Computed values

Formula  Space group  Case  Theory  Remark  Result
PbBaOS  R3m, No. 160  +2% uniaxial strain along [0001], other dimensions held  RPBE  -  energy relative to the unstrained cell 2.055 meV/atom; uniaxial stress, positive in tension 1.212 GPa
Na3Cu3As2  R-3m  -  r²SCAN+rVV10 with independent particles and HSE06's gap, where absorption reaches 1 per μm  by direct transitions alone, 0.29 eV above the indirect gap  photon energy at which absorption reaches 1 per μm 1.17 eV
skutterudite FeSb3  -  -  DFT-r2SCAN  -  largest atomic moment 1.70 μB; magnetisation 0.00 T; size of the spin polarisation at Fermi level 0.0 %; lead of parallel spins over the best other order -42 meV per magnetic atom
MnGdBaAsTe2  Cmcm, No. 63  -  DFT-r2SCAN  -  volume 30.9 Å³/atom
SrCs2Br2Cl2  I212121, No. 24  -  r²SCAN+rVV10  -  density 3.77 g/cm³; energy above competing phases 73 meV/atom; cohesive energy 3.66 eV/atom
Ir2Ca6Ge  I4/mcm, No. 140  -  DFT-r2SCAN  -  density 4.78 g/cm³; cohesive energy 3.81 eV/atom; states at Fermi level 0.46 per eV per atom
AlGaCaO4  Imma, No. 74  -  DFT-r2SCAN  -  mean electron mass 0.36 m_e
SnSe containing 10^17.5 Na atoms/cm³, grown at 300 °C and anion richness 1 (0 = anion-poor, 1 = anion-rich)  -  -  Ours   (r²SCAN)  in holes, at the solubility limit  log10 of the doping limit per cm³ 19.93